DFT results

compound & space group & theory & result \\
\hline
tetragonal Zr$_4$IrGa intermetallic & I422, no. 97 & r²SCAN & avg. Bader vol. (Zr) 18.5 Å³; avg. Bader vol. (Ir) 26.1 Å³; avg. Bader vol. (Ga) 20.3 Å³ \\
trigonal zirconium tin selenide ZrSnSe$_4$ & P$\bar{3}$m1, no. 164 & optB86b-vdW & density 5.65 g/cm^3; E$_{hull}$ (compound itself excluded from the hull) 30 meV per atom \\